Calculated properties

compound	symmetry	system	functional	result
1T-TiSeS	P3m1	-	DFT-LDA	density of states within about 0.2 eV of the Fermi level 0.292 states/eV per atom; mean Fermi velocity 3.877 10⁵ m/s
CrMnFe2N	P4/mmm	-	r2SCAN meta-GGA	resistivity times mean free path along worst axis 12.6 ×10⁻¹⁶ Ω m²; spin polarisation of current 17 %
C8H24N6NiO4	P-1	-	r2SCAN+rVV10	electron mass (at 20° from a) 9.5 m_e; electron mass (at 8° from [1−1−1]) 38 m_e; electron mass (at 22° from the normal to the ac plane) 48 m_e
TeBr3	Cm	P = 1.5 GPa	LC-ωPBE	calculated band gap 7.3 eV